First-principles data

According to HSE06 hybrid DFT, Na₂Ba₆Nb₂O₉(PO₄)₂ [#164] has a unit cell volume of 428.0 Å³, a number of formula units Z of 1 and a volume per atom of 14.76 Å³.
At the r2SCAN meta-GGA level, Zr₁₂AgAl₃ [#123] shows a unit cell volume (16 atoms) of 336.5 Å³ and a volume per atom of 21.03 Å³.
At the r2SCAN meta-GGA level, MgCd₂S₃ [#156] shows a unit cell volume (Z = 2) of 293.9 Å³ and a volume per atom of 24.50 Å³.
At the r2SCAN meta-GGA level, WO₃ [#157] shows a unit cell volume (12 atoms) of 181.7 Å³.
At the r2SCAN meta-GGA level, AgBiTe2 [R-3m] shows a unit cell volume (hexagonal axes) of 356.6 Å³ and a number of formula units Z of 3.
According to DFT (PBEsol), Mg₃ZnCd₂S₃Se₃ [#157] has a unit cell volume of 292.1 Å³ and a number of formula units Z of 1.
At the r2SCAN meta-GGA level, Pd₂Ag₃Au₄ [#12] shows a unit cell volume of 302.4 Å³ and a number of formula units Z of 2.
According to r2SCAN+rVV10, PbLa₂S₄ [#122] has a unit cell volume of 675.1 Å³ and a number of atoms in the cell of 28.